r²SCAN gives K3Na2LiTeO6 (space group Cc) a highest linear electro-optical (Pockels) coefficient of 1.28 pm/V, a maximum electro-optic figure of merit n³r of 5.78 pm/V and a max. EO figure of merit n³r/ε_r (ε_r parallel to the field) of 0.58 pm/V.

r2SCAN and r2SCAN+rVV10 gives orthorhombic Y3AlSe6 (space group Cmc21) a highest linear electro-optical (Pockels) coefficient of 2.39 pm/V, a maximum electro-optic figure of merit n³r of 40.9 pm/V and a max. EO figure of merit n³r/ε_r (ε_r parallel to the field) of 3.27 pm/V.

r2SCAN and r2SCAN+rVV10 gives chalcopyrite lithium indium ditelluride (space group I-42d) a highest linear electro-optical (Pockels) coefficient of 6.14 pm/V, a maximum electro-optic figure of merit n³r of 98.9 pm/V and a max. EO figure of merit n³r/ε_r (ε_r parallel to the field) of 10.8 pm/V.

r²SCAN predicts that orthorhombic LiGaSiO4 (space group Pna21) has a highest linear electro-optical (Pockels) coefficient of 0.37 pm/V, a maximum electro-optic figure of merit n³r of 1.61 pm/V and a max. EO figure of merit n³r/ε_r (ε_r parallel to the field) of 0.29 pm/V.

r²SCAN gives orthorhombic AsPO5 (space group P212121) a highest linear electro-optical (Pockels) coefficient of 0.37 pm/V, a maximum electro-optic figure of merit n³r of 2.03 pm/V and a max. EO figure of merit n³r/ε_r (ε_r parallel to the field) of 0.27 pm/V.

r2SCAN and r2SCAN+rVV10 gives tetragonal C6H4MoN6O8Zn2 (space group I-42m) a highest linear electro-optical (Pockels) coefficient of 0.55 pm/V, a maximum electro-optic figure of merit n³r of 1.96 pm/V and a max. EO figure of merit n³r/ε_r (ε_r parallel to the field) of 0.56 pm/V.

r2SCAN and r2SCAN+rVV10 gives tetragonal Ba4PdP2 (space group I-42d) a highest linear electro-optical (Pockels) coefficient of 1.88 pm/V, a maximum electro-optic figure of merit n³r of 56.3 pm/V and a max. EO figure of merit n³r/ε_r (ε_r parallel to the field) of 1.85 pm/V.

r²SCAN predicts that Rb2O2H2SeCl4 (space group Cmc21) has a highest linear electro-optical (Pockels) coefficient of 5.42 pm/V, a maximum electro-optic figure of merit n³r of 26.1 pm/V and a max. EO figure of merit n³r/ε_r (ε_r parallel to the field) of 2.11 pm/V.

r²SCAN predicts that triclinic ordered Ge0.3125Si0.6875 (space group P1) has a highest linear electro-optical (Pockels) coefficient of 0.05 pm/V, a maximum electro-optic figure of merit n³r of 2.03 pm/V and a max. EO figure of merit n³r/ε_r (ε_r parallel to the field) of 0.16 pm/V.